Simulation summary

Within HSE06+D3(BJ), bulk Janus 3R-MoSSe is found to have a calculated smallest direct gap of 2.039 eV.